DFT-r2SCAN gives MnPd6Au3 (space group Pbam) a magnetization M of 0.00 μB per atom. DFT-r2SCAN gives Co13Ir2 (space group P-1) a crystal density of 11.10 g/cm3, an energy of cohesion of 5.03 eV atom⁻¹ and a N(E_F) of 0.71 per eV per atom. DFT-r2SCAN gives the (100) surface of Y11Ni4In9 (space group Cmmm) (ending in half a plane of Y over Y) a γ_surf of 1.25 J/m^2. DFT-r2SCAN gives La2(HPO3)3·H2O (space group C2/c) a formation energy relative to the convex hull of 31 meV per atom, an energy of cohesion of 5.18 eV atom⁻¹ and a crystal density of 3.66 g/cm3. r2SCAN+rVV10 with HSE06 band edges gives an orthorhombic Bi2GeO5(100)/orthorhombic La3TaO7(100) junction a valence band offset ΔE_v (positive if lower in La3TaO7) of 0.08 eV. DFT-r2SCAN gives LaCuSi3 (space group Cmmm) an interband imaginary permittivity ε″ at 3 eV of 14 and an interband imaginary permittivity ε″ at 5 eV of 9.9. DFT-r2SCAN predicts that Cm2(CN2)3 (space group C2/m) has a formation energy relative to the convex hull of 0.0 meV per atom, an energy of cohesion of 6.20 eV atom⁻¹, a crystal density of 6.75 g/cm3, a total moment μ_tot of 0.00 μB per formula unit and a DFT+SOC formation energy of -0.811 eV atom⁻¹. r2SCAN+U predicts that CaLaFeSbO6 (space group P1) has an antiferromagnetic-to-paramagnetic transition temperature of 23 K, a MFA critical temperature T_c of 31 K, a Curie-Weiss temperature θ_CW of -39 K, a magnon energy bandwidth of 4.8 meV, a maximum spin-wave velocity of 2.9 km/s and a spin-wave velocity along the slowest direction of 1.6 km/s. DFT-r2SCAN predicts that ZnBe3Se4 (space group P-43m) has a root-mean-square displacement of Zn along one axis at 0 K of 0.045 Å, a root-mean-square displacement of Be along one axis at 0 K of 0.069 Å and a root-mean-square displacement of Se along one axis at 0 K of 0.039 Å. r2SCAN+U predicts that NiIn3V4O16 (space group P-1) has a compression modulus of 86 GPa. r2SCAN+D3(BJ) gives tetragonal CaTiO3 (space group I4/mcm) (uniaxially strained by -0.75% along [110]) (remark: doubtful) a hole effective mass (harmonic mean over directions) of 1.917 m_e. r2SCAN+rVV10 shifted to the HSE06 gap gives VOF3 (space group P1) a refractive index (589 nm, 44° from c) of 1.80, a n (λ = 589 nm, E at 35° to b) of 1.89 and an index of refraction at 34° to the a-axis for a wavelength of 589 nm of 1.99.